DFT results

With HSE03+SOC, we obtain for the (110) surface of Sr2MgAg [P4/mmm] (8.3 Å film) a vacuum work function of 2.59 eV.
Calculations on the (1 1 2) tetragonal Sn2InSb surface [I-42d] (2 Sn termination above InSb) with r²SCAN+rVV10 yield a vacuum work function of 4.29 eV.
With MS0, we obtain for the (0 0 1) orthorhombic Al6Au2Pd surface [Immm] (6.3-Å-thick slab) a vacuum work function of 4.60 eV.
With r2SCAN, we obtain for the (0 0 1) monoclinic CuSnBaSe3 surface [P21/m] (8.6-Å-thick slab) a vacuum work function of 4.87 eV.